Computed values

monoclinic Al2 K1 Rb1 Se4 (No. 6) / GW (G0W0@HSE06) / calculated smallest valence-to-conduction band gap at the same k-point 4.770 eV
trigonal Ag2 In1 O4 Sc1 (No. 164), substitutional Mg on the In site, chemical potentials set by the host's decomposition products / r2SCAN with HSE06 band edges (remark: further charges may be stable) / formation energy at the VBM for charge state -1 1.40 eV